crystal & space group & theory & volume of the conventional unit cell [Å³] & number of formula units Z & volume per atom [Å³] \\
\hline
AuTeI & #14 & r2SCAN0 & 419.5 & 4 & 34.96 \\